Computed values

According to r²SCAN, MnP-type RhSb has a shear modulus of 64 GPa and a Young's modulus of 167 GPa.
At the r²SCAN level, Zn2SnSiAs4 in I-42m (+0.8% biaxial strain in the (001) plane) (remark: without LO-TO splitting) shows a highest zone-center phonon of 401 cm⁻¹.
According to r²SCAN, BaSrMgSi2O7 in P21 has a refractive indices for light polarised (along b) of 1.657, a refractive indices for light polarised (at θ = 2° from z and φ = 0° from x) of 1.659 and a refractive indices for light polarised (at θ = 88° from z and φ = 180° from x) of 1.679.
According to DFT-LDA, TaNb2Mn3 intermetallic in P4/mmm has a formation energy of -0.2 eV per atom.
At the r²SCAN level, La2BiInO7 (lanthanum bismuth indium oxide) in Imma (at 600 K) shows a frequency below which heat is carried in 100 nm grains (50%) of 60 cm-1 and a frequency below which heat is carried in 100 nm grains (90%) of 181 cm-1.
According to r2SCAN+rVV10 with HSE06 band edges, a HoRh(110) (Pm-3m)/Si3N4(10-10) (P6_3/m) stack (remark: this method failed a lab check: a barrier's change between two metals on one substrate; 4f levels left out) has an electron barrier of 3.62 eV and a hole barrier of 2.17 eV.
At the r2SCAN+rVV10 level, P and S on each other's sites in NiPS3 in C2/m (charge: 0) shows an energy to exchange two nearby atoms of 3.25 eV.
At the r2SCAN+rVV10 with HSE06 band edges level, SrO(100) (Fm-3m) deposited on PbTiO3(100) (P4mm) shows a valence offset (film less substrate) of -0.59 eV and a conduction offset (film less substrate) of 1.33 eV.
According to r²SCAN, SrCaGaGeN in P2_1/m (at 300 K) has a lattice thermal conductivity (a) of 3.6 W/(m K), a lattice thermal conductivity (b) of 4.9 W/(m K) and a lattice thermal conductivity (c) of 2.5 W/(m K).
According to r2SCAN+rVV10 with HSE06 band edges, Pnma YScO3(110) on Cmcm MgTi2O5(110) has a valence offset (film less substrate) of 0.250 eV and a conduction offset (film less substrate) of 2.10 eV.
At the r2SCAN+rVV10 level, a (010)-oriented surface of wurtz-stannite Cu2CdSiS4 shows a surface semilocal electron affinity of 3.79 eV and a surface semilocal ionisation energy of 5.24 eV.
According to r²SCAN, PtCrGeO6 in P4_2nm has a formation energy of -1.5 eV per atom.